DFT results

A-La2O3; r2SCAN; conventional cell volume: 81.88 Å³; number of atoms in the cell: 5
Zr4Sn2CN (P-3m1); optB88-vdW; volume of the conventional unit cell (8 atoms): 142.3 Å³; volume per atom: 17.79 Å³